SevenNet-0 (machine-learned potential) predicts that CoCu (P63/mmc) has a volume of the conventional unit cell of 45.73 Å³, a number of atoms in the cell of 4 and a volume per atom of 11.43 Å³. r2SCAN meta-GGA gives tetragonal La2FePd3As4 (P-4m2, No. 115) a cell volume of 194.6 Å³, a number of formula units Z of 1 and a volume per atom of 19.46 Å³. GGA-PBEsol predicts that Sr2OIBr (Ima2) has a volume of the unit cell of 576.6 Å³, a number of atoms in the cell of 20 and a volume per atom of 28.83 Å³. PET-OMat-S (machine-learned potential) predicts that TiCr5Al2 (P-4m2) has a volume of the unit cell of 102.9 Å³ and a number of atoms in the cell of 8.